Simulation summary

Fm-3m NdS(100) on I4/mmm SrGa4(112), fit 3 | r2SCAN+rVV10 | ideal work of separation 0.971 J/m2 | shortest interfacial contact distance 2.65 Å | Φ(film) − Φ(substrate) -1.48 eV
cubic silicon(100) with an orthorhombic arsenic pentoxide (100) overlayer | r2SCAN+rVV10 | ideal work of separation 3.36 J/m2 | shortest interfacial contact distance 1.56 Å | interfacial dipole energy 1.31 eV
cubic gallium arsenide (100) with a cubic barium telluride (100) overlayer | r2SCAN+rVV10 | ideal work of separation 0.505 J/m2 | shortest interfacial contact distance 2.71 Å | interfacial dipole energy -1.15 eV
rhombohedral LiPb(01-12) with a cubic HoTl(110) overlayer | r2SCAN+rVV10 | ideal work of separation 1.28 J/m2 | shortest interfacial contact distance 2.88 Å | Φ(film) − Φ(substrate) -0.000283 eV